DFT results

Q: What does vdW-DF2 give for YGa2 (space group P6/mmm)?
A: The volume of the unit cell (Z = 1) is 68.19 Å³.

Q: What does MACE-MPA-0 (machine-learned potential) give for PdPt6Au2In3 (space group P3m1)?
A: The volume of the unit cell is 207.0 Å³, the number of formula units Z is 1 and the volume per atom is 17.25 Å³.